Computed values

AsLaRu$_2$Si [I4mm], at 4 GPa; DFT (PBEsol); lowest optical phonon frequency at Γ (imaginary shown as negative): 126.6 cm^-1
O$_3$Sr [Aea2], +3% [100]/[010] shear strain; r2SCAN+D4; lowest optical phonon frequency at Γ (imaginary shown as negative): 63.29 cm^-1; one-third of the trace of the high-frequency dielectric tensor: 2.870; long-wavelength refractive index n$_∞$ averaged over polarisation directions: 1.694
TiIr5P [P4/mmm], on the lattice of TiPt5P; HSE06 hybrid DFT; lowest optical phonon frequency at Γ (imaginary shown as negative): 87.21 cm^-1
CoO$_6$Sb$_2$ [P$\bar{3}$1m]; PET-OMat-S (machine-learned potential); lowest optical phonon frequency at Γ (imaginary shown as negative): 117.9 cm^-1
SbTa$_2$Ti [Ama2]; DFT (PBEsol); lowest optical phonon frequency at Γ (imaginary shown as negative): 74.31 cm^-1
open-framework Si (Si24), +1% biaxial strain parallel to (010); DFT-LDA; lowest optical phonon frequency at Γ (imaginary shown as negative): 57.15 cm^-1
MgGa2SiO6 [R3]; r2SCAN+D3(BJ); lowest optical phonon frequency at Γ (imaginary shown as negative): 192.7 cm^-1; one-third of the trace of the high-frequency dielectric tensor: 3.509; long-wavelength refractive index n$_∞$ averaged over polarisation directions: 1.873; birefringence Δn (n$_e$ − n$_o$): -0.024
MnCoPtNi [Pmmm], +0.75% biaxial strain in the (001) plane; r2SCAN meta-GGA; lowest optical phonon frequency at Γ (imaginary shown as negative): 151.1 cm^-1
PoHgSe2 [C2/m]; PET-MAD-S 1.6+D3(BJ) (machine-learned potential); lowest optical phonon frequency at Γ (imaginary shown as negative): 43.76 cm^-1
AlAs$_2$B$_4$P$_3$ [R3m]; GFN1-xTB (tight binding); lowest optical phonon frequency at Γ (imaginary shown as negative): 50.75 cm^-1
AlGa$_3$P$_2$Sb$_2$ [Pmm2]; DFT (PBEsol); lowest optical phonon frequency at Γ (imaginary shown as negative): 50.56 cm^-1
C$_5$Mo$_2$Si$_3$ [R3m], -1% [0001] uniaxial strain; r2SCAN meta-GGA; lowest optical phonon frequency at Γ (imaginary shown as negative): 78.18 cm^-1
Ba$_2$CaO$_6$W [C2/m], +1% [001] uniaxial strain; r2SCAN meta-GGA; lowest optical phonon frequency at Γ (imaginary shown as negative): 35.81 cm^-1; one-third of the trace of the high-frequency dielectric tensor: 4.172; long-wavelength refractive index n$_∞$ averaged over polarisation directions: 2.042
Cd$_2$O$_5$Zn$_3$ [R3m]; SevenNet-0 (machine-learned potential); lowest optical phonon frequency at Γ (imaginary shown as negative): 35.26 cm^-1
BaCuSn [P$\bar{6}$m2]; WC; lowest optical phonon frequency at Γ (imaginary shown as negative): 76.82 cm^-1
O$_2$Sn [P$\bar{3}$m1]; HSE06+D3(BJ); lowest optical phonon frequency at Γ (imaginary shown as negative): 429.7 cm^-1